Simulation summary

Calculations on indium(II) oxide in I4/mmm with r²SCAN yield a unit-cell volume of 146.4 Å³ and a number of atoms in the cell of 8.

Calculations on LuZrF$_7$ in P2$_1$2$_1$2 with r²SCAN yield a unit-cell volume of 257.0 Å³ and a number of formula units Z of 2.

With PBEsol, we obtain for ω-elemental tantalum in P6/mmm a unit-cell volume of 54.10 Å³, a number of atoms in the cell of 3 and a volume per atom of 18.03 Å³.

With HSE06, we obtain for La$_2$H$_2$Te$_2$SeS in Pm a unit-cell volume of 217.7 Å³ and a number of formula units Z of 1.

Calculations on Al$_2$AsSb in Cm with PBE+D3(BJ) yield a unit-cell volume of 207.0 Å³, a number of formula units Z of 2 and a volume per atom of 25.88 Å³.

With r2SCAN+rVV10, we obtain for In$_{11}$S$_{16}$ in P$\bar{4}$m2 a unit-cell volume (27 atoms) of 636.9 Å³.

With rev-vdW-DF2, we obtain for InHBrI in P3m1 a unit-cell volume of 373.2 Å³ and a number of formula units Z of 4.

Calculations on TaNbP$_2$O$_{10}$ in P4mm with WC yield a unit-cell volume of 166.5 Å³ and a number of formula units Z of 1.

Calculations on CaNi$_2$SiP in P4/nmm with r²SCAN yield a unit-cell volume of 143.5 Å³ and a number of atoms in the cell of 10.

With r2SCAN+rVV10, we obtain for La3Si2 in P4/mbm a unit-cell volume of 279.2 Å³ and a number of atoms in the cell of 10.

Calculations on CaMg2Sb2 in P-3m1 with PBE yield a unit-cell volume (5 atoms) of 144.4 Å³.

With r²SCAN, we obtain for TmPtGa in Pnma a unit-cell volume of 224.9 Å³ and a number of atoms in the cell of 12.

Calculations on ScSbRu2O6 in C2/m with MACE-MPA-0 (machine-learned potential) yield a unit-cell volume of 236.9 Å³ and a number of formula units Z of 2.

Calculations on InSnI$_3$ in C2/m with PET-OMAD-S+D3(BJ) (machine-learned potential) (remark: doubtful: it relaxed to a cell whose proportions differ from the given one's by over 8%) yield a unit-cell volume of 704.1 Å³ and a number of formula units Z of 4.

Calculations on Zn$_2$Sn$_2$AsBi$_3$ in C2 with PBEsol yield a unit-cell volume of 504.8 Å³ and a number of atoms in the cell of 16.

With r²SCAN, we obtain for RbTe in P-62m a unit-cell volume (12 atoms) of 579.5 Å³.

Calculations on InKSe$_{4}$Zn$_{2}$ in I222 with HSE06 yield a unit-cell volume of 464.3 Å³, a number of formula units Z of 2 and a volume per atom of 29.02 Å³.

With MS1, we obtain for HfGaS$_2$ in R$\bar{3}$m a unit-cell volume (hexagonal axes) of 284.2 Å³ and a number of atoms in the cell of 12.

With r2SCAN+rVV10, we obtain for RbFeZnAs2 in I-4m2 a unit-cell volume of 232.2 Å³ and a number of atoms in the cell of 10.

With PBEsol, we obtain for In3P2As in I4/mmm a unit-cell volume of 252.5 Å³, a number of formula units Z of 2 and a volume per atom of 21.04 Å³.

Calculations on LuFePt in Imma with PET-OMat-S (machine-learned potential) yield a unit-cell volume of 201.3 Å³ and a number of formula units Z of 4.

With r²SCAN, we obtain for BaSr$_7$Ti$_8$O$_{24}$ in Pm$\bar{3}$m a unit-cell volume of 481.2 Å³ and a number of formula units Z of 1.

Calculations on Y$_3$Ni$_2$Ga$_7$ in Cmmm with r²SCAN yield a unit-cell volume of 438.0 Å³, a number of atoms in the cell of 24 and a volume per atom of 18.25 Å³.

Calculations on KNi$_2$Se$_2$ in I4/mmm with BLYP yield a unit-cell volume of 219.7 Å³ and a number of formula units Z of 2.